DFT results

When RbNaNb$_{2}$O$_{6}$ [No. 38] is calculated with DFT (r2SCAN), the formation energy is -2.70 eV/atom. When PtUO4 [C2/m] is calculated with DFT (r2SCAN), the formation energy is -2.27 eV/atom. When Pb2TiGeO6 [I4mm] is calculated with hybrid DFT (HSE06), the formation energy is -1.88 eV/atom. We ran DFT-PBE on nickelic oxide (Ni$_{2}$O$_{3}$) [No. 60] and found that its formation energy is -0.73 eV/atom. Experimentally, Ni2O3 (phase not stated) has a formation enthalpy of -489.5 kJ/mol.